Simulation summary

BaCoSi2 in Pmmn
functional: r2SCAN meta-GGA
magnetic moment: 0.00 μB/formula unit